DFT results

We ran r²SCAN on SrPbHg6Ti8O24 (R-3) and found that its magnetic moment is 0.00 μB/formula unit.
We ran WC on L12 Mn₃Pt (No. 221) and found that its magnetic moment is 11.21 μB/formula unit.
When KNdO₂ (No. 166) is calculated with r²SCANh (remark: 4f moments left out), the magnetic moment is 0.00 μB/formula unit.
When WZ GaAs is calculated with r²SCANh, the magnetic moment is 0.00 μB/formula unit.
When TiCoP (No. 62) is calculated with r²SCAN, the magnetic moment is 0.00 μB/formula unit.
We ran GGA-PBE on Cs₁₂Ag₂S₅ (No. 2) and found that its magnetic moment is 0.00 μB/formula unit.
We ran r²SCAN+U on NaPu2F9 (Cc) and found that its magnetic moment is 8.00 μB/formula unit.
We ran r²SCAN on YAgIn₂ (No. 139) and found that its magnetic moment is 0.00 μB/formula unit.